DFT results

Calculations on ScTeS (Cmcm) with r²SCAN+rVV10 yield a shear modulus of 25.8 GPa, a Young's modulus of 66.5 GPa, a Poisson ratio of 0.29, a density of 4.54 g/cm³, a hydrostatic bulk modulus of 51.2 GPa and a universal anisotropy index of 1.2. Calculations on MnAl2Se3S (P1) with r2SCAN yield a shear modulus of 21.9 GPa, a Young's modulus of 55.7 GPa, a Poisson ratio of 0.27, a density of 3.69 g/cm³, a hydrostatic bulk modulus of 40.4 GPa and a universal anisotropy index of 1.1. With r2SCAN, we obtain for K$_{2}$Dy$_{4}$Cu$_{4}$S$_{9}$ (C2/m) a shear modulus of 36.3 GPa, a Young's modulus of 91.0 GPa, a Poisson ratio of 0.25, a density of 5.26 g/cm³, a hydrostatic bulk modulus of 61.1 GPa and a universal anisotropy index of 0.24. Calculations on La$_{4}$Ag$_{2}$S (C2/m) with r2SCAN yield a shear modulus of 17.7 GPa, a Young's modulus of 47.5 GPa, a Poisson ratio of 0.34, a density of 6.31 g/cm³, a hydrostatic bulk modulus of 49.3 GPa and a universal anisotropy index of 0.36. With r2SCAN, we obtain for MgRu$_{2}$O$_{6}$ (P321) a shear modulus of 123 GPa, a Young's modulus of 310 GPa, a Poisson ratio of 0.26, a density of 5.87 g/cm³, a hydrostatic bulk modulus of 218 GPa and a universal anisotropy index of 0.58. With r²SCAN+rVV10, we obtain for Sr$_{2}$SnS$_{3}$ (Immm) a shear modulus of 31.7 GPa, a Young's modulus of 80.0 GPa, a Poisson ratio of 0.26, a density of 4.09 g/cm³, a hydrostatic bulk modulus of 56.3 GPa and a universal anisotropy index of 1.3. Calculations on Li$_{4}$B$_{2}$O$_{5}$ (C2/c) with r2SCAN yield a shear modulus of 37 GPa and a Young's modulus of 96 GPa. With r²SCAN+U, we obtain for MgGaVO4 (magnesium gallium vanadium oxide) (P4122) a shear modulus of 94.7 GPa, a Young's modulus of 244 GPa, a Poisson ratio of 0.29, a density of 4.81 g/cm³, a hydrostatic bulk modulus of 193 GPa and a universal anisotropy index of 0.20.